First-principles data

| Crystal | Symmetry | Method | Result |
|---|---|---|---|
| InCuSc2O4 (indium copper scandium oxide) | P-6m2, no. 187 | GGA-PBEsol | unit cell volume 107.3 Å³; number of formula units Z 1 |
| intermetallic NiCo2Sn2 | Pmma, no. 51 | MACE-MPA-0 (machine-learned potential) | volume of the unit cell (10 atoms) 150.4 Å³ |